DFT results

Task: estimate the r²SCAN result for CdAl3PbAs5 [P1].
Answer: magnetic moment 0.00 μB/formula unit

Q: What does r²SCAN give for Mg4IrMn [I422] (remark: another spin order may be lower)?
A: The magnetic moment is 4.10 μB per formula unit.

Task: estimate the PBEsol+SOC result for Ni8AgAu [P2/m] (remark: another spin order may be lower).
Answer: magnetic moment per formula unit 4.81 μB

Task: estimate the PBEsol+SOC result for MnPd2PtNi4 [P4/mmm] (remark: another spin order may be lower).
Answer: magnetic moment per formula unit 6.51 μB

Q: What does GGA-PBEsol give for Sc5InN5 [P4/mmm]?
A: The magnetic moment is 0.00 μB/formula unit.

Q: What does r²SCAN give for SrFe2Sn2 [Pmmn]?
A: The net moment is 0.00 μB/formula unit.

Q: What does PBEsol+SOC give for UPb3 [P4/mmm]?
A: The total spin moment is 0.00 μB per formula unit.

Task: estimate the AM05+U+SOC result for BaMn2Sb2O [P4/mmm].
Answer: total spin moment 0.00 μB/formula unit